## hexagonal Cs₂Nb₃Tc₃Te₆ (cesium niobium technetium telluride) (P-6)
r2SCAN+rVV10 results
volume of the conventional unit cell (14 atoms): 412.7 Å³

## orthorhombic intermetallic FeRhIr₄ (Amm2)
DFT (PBEsol) results
unit cell volume: 162.6 Å³
number of atoms in the cell: 12

## tetragonal intermetallic V₂WIn (P4/mmm)
DFT (PBEsol) results
unit cell volume (Z = 1): 61.93 Å³

## tetragonal intermetallic HfTi₂Zn₃ (P4/mmm)
DFT (r2SCAN) results
volume of the unit cell: 96.08 Å³
number of formula units Z: 1

## rhombohedral SbCrO₃ (R3c)
hybrid DFT (HSE06) results
remark: doubtful
cell volume V (hexagonal axes): 372.9 Å³
number of formula units Z: 6
volume per atom: 12.43 Å³

## rhombohedral NaScBi₂O₆ (sodium scandium bismuth oxide) (R3)
TM results
remark: doubtful: the cell isn't fully relaxed
volume of the conventional unit cell (hexagonal axes): 423.7 Å³
number of formula units Z: 3

## Cs2TiP4O13 (P-1)
hybrid DFT (HSE06) results
cell volume V: 659.6 Å³
number of formula units Z: 2

## TiFe2Si (Fm-3m)
PET-OMat-S (machine-learned potential) results
volume of the conventional unit cell: 183.8 Å³
number of formula units Z: 4

## α-Sr₂VO₄ (I4/mmm)
DFT (PBEsol) results
volume of the unit cell: 180.2 Å³
number of formula units Z: 2

## cubic BaMoO₃
PET-MAD-S 1.6 (machine-learned potential) results
unit cell volume (Z = 1): 65.94 Å³

## tetragonal AcRu₂Si₂ (actinium ruthenium silicide) (I4/mmm)
DFT (r2SCAN) results
cell volume: 189.8 Å³
number of atoms in the cell: 10
volume per atom: 18.98 Å³

## hexagonal tungsten disulphide (P-6m2)
PET-OMat-S+D3(BJ) (machine-learned potential) results
unit-cell volume (Z = 3): 162.4 Å³

## α-CaAlF5 (C2/c)
SevenNet-0+D3(BJ) (machine-learned potential) results
unit cell volume (Z = 4): 373.7 Å³

## cubic zinc(II) oxide (F-43m)
SCAN results
volume of the conventional unit cell: 94.54 Å³
number of formula units Z: 4

## orthorhombic K₂Na₂MgZn₃P₄ (Fmm2)
AM05 results
volume of the conventional unit cell: 1031 Å³
number of formula units Z: 4
volume per atom: 21.49 Å³

## orthorhombic lanthanum orthotantalate
MACE-MPA-0 (machine-learned potential) results
unit-cell volume (Z = 4): 337.7 Å³

## monoclinic C₇H₇ClCuNO₂ (P2₁/c)
r2SCAN+rVV10 results
conventional cell volume (Z = 4): 751.6 Å³
volume per atom: 9.890 Å³

## chalcopyrite silver indium diselenide (I-42d)
r2SCAN+rVV10 results
unit cell volume (Z = 4): 441.6 Å³
volume per atom: 27.60 Å³

## monoclinic C₁₆H₁₄Cl₂Cu₂N₂O₂ (P2₁/c)
r2SCAN+rVV10 results
unit-cell volume: 789.6 Å³
number of formula units Z: 2
volume per atom: 10.39 Å³

## trigonal intermetallic HfTi₂In₃ (P-3m1)
DFT (r2SCAN) results
cell volume V (Z = 1): 120.9 Å³

## TaSnSe2 (P63/mmc)
BEEF-vdW results
cell volume V (Z = 2): 195.6 Å³

## cubic intermetallic Zn₃Bi₂ (Pn-3m)
PW91 results
cell volume (10 atoms): 280.3 Å³

## CsAc3Sb2S2 (R-3m)
r2SCAN+rVV10 results
unit cell volume (hexagonal axes, 24 atoms): 885.8 Å³

## CuAl5 (P-1)
optB86b-vdW results
unit-cell volume: 92.74 Å³
number of formula units Z: 1